First-principles data

We ran r²SCAN on La₂In₃Ge₂ (lanthanum indium germanide) in C2/m and found that its volume of the conventional unit cell is 359.0 Å³ and its number of formula units Z is 2.

We ran r²SCAN on NiSn2 in I4/mcm and found that its volume of the unit cell (Z = 4) is 225.3 Å³ and its volume per atom is 18.77 Å³.